Crystal	Symmetry	Method	Depth of the hole polaron level [eV]	Self-trapping energy of the hole polaron [eV]
MoSiO5	C2/c	r2SCAN	1.69	0.72